r²SCAN predicts that IrCu₃ (space group #166) has a volume of the unit cell (hexagonal axes) of 149.0 Å³ and a number of formula units Z of 3. AM05 gives ZrPd₂Ag (space group #139) a volume of the unit cell of 129.9 Å³ and a number of atoms in the cell of 8. HSEsol gives Rb₂LaIBr₄ (space group #166) a volume of the unit cell (hexagonal axes) of 938.2 Å³, a number of formula units Z of 3 and a volume per atom of 39.09 Å³. rVV10 gives W₃MoS₈ (space group #187) a volume of the unit cell (12 atoms) of 223.0 Å³ and a volume per atom of 18.59 Å³. r²SCAN+rVV10 gives HgZnSiSe4 (space group I-4) a volume of the unit cell (14 atoms) of 355.3 Å³. PET-OMat-S (machine-learned potential) predicts that MnFeP₂ (space group #31) has a volume of the unit cell (Z = 2) of 91.63 Å³ and a volume per atom of 11.45 Å³. PBE gives PtSbP (space group #198) a volume of the unit cell (12 atoms) of 233.0 Å³. r²SCAN predicts that Mo2N (space group P63/mmc) has a volume of the unit cell of 72.12 Å³ and a number of atoms in the cell of 6.